Simulation summary

Q: What does DFT-PBE give for LiAuSn (P6_3/mmc)?
A: The volume of the conventional unit cell is 119.7 Å³, the number of atoms in the cell is 6 and the volume per atom is 19.95 Å³.